1. monoclinic ordered Sn0.5Ge0.5I2 (P2/m): r2SCAN+rVV10 hole effective mass at 20 degrees from the crystallographic c direction 0.78 mₑ, mh* (∥ b) 1.3 mₑ, effective hole mass along a direction tilted 20° from the normal to the b–c plane 3.0 mₑ